Calculations on YGdAl4 (space group F-43m) with PET-OMat-S (machine-learned potential) yield a volume of the conventional unit cell of 492.1 Å³, a number of formula units Z of 4 and a volume per atom of 20.51 Å³.
Calculations on Ru₂VTa (space group P4/mmm) with DFT-LDA yield a cell volume V (Z = 1) of 56.60 Å³ and a volume per atom of 14.15 Å³.
Calculations on ordered Mg₀.₂₅Cd₀.₇₅Te₀.₂₅S₀.₅Se₀.₂₅ (space group Pm) with r2SCAN meta-GGA yield a unit cell volume of 223.5 Å³, a number of atoms in the cell of 8 and a volume per atom of 27.94 Å³.
With SevenNet-0 (machine-learned potential), we obtain for RuHf₃Pb₄O₁₂ (space group P4/mmm) a unit cell volume (20 atoms) of 280.0 Å³ and a volume per atom of 14.00 Å³.
With r2SCAN meta-GGA, we obtain for In₉Ni₄Dy₁₁ (space group Cmmm) a volume of the unit cell (48 atoms) of 1118 Å³.
Calculations on Mg₂Si₂Te₅S (space group P2) with r²SCAN+rVV10 yield a cell volume of 324.0 Å³, a number of formula units Z of 1 and a volume per atom of 32.40 Å³.
Calculations on η-Zn₂Mg (space group P6₃/mmc) with r2SCAN meta-GGA yield a conventional cell volume of 193.8 Å³ and a number of atoms in the cell of 12.
With r2SCAN meta-GGA, we obtain for Pt₃Zr₅ (space group P6₃/mcm) a unit cell volume of 318.4 Å³ and a number of formula units Z of 2.
With HSE06 hybrid DFT, we obtain for WMnF₆ (space group R-3) a unit-cell volume (hexagonal axes) of 383.3 Å³, a number of atoms in the cell of 24 and a volume per atom of 15.97 Å³.
Calculations on BiRbCl₄ (space group P2/c) with r²SCAN+rVV10 yield a volume of the unit cell of 385.0 Å³, a number of formula units Z of 2 and a volume per atom of 32.08 Å³.
With r2SCAN meta-GGA, we obtain for Zn₂AgRbSe₃ (space group P4₂/mmc) a unit cell volume (Z = 2) of 372.4 Å³ and a volume per atom of 26.60 Å³.
With DFT (PBE), we obtain for HgPb₃STe₃ (space group P3m1) a conventional cell volume of 317.6 Å³, a number of atoms in the cell of 8 and a volume per atom of 39.70 Å³.